- orthorhombic dicalcium ferrite (Ca2Fe2O5) (Pbam): HSE06 calculated energy gap 3.6 eV
- SnAs2Te4 (R-3m): HSE06 calculated energy gap 0.4 eV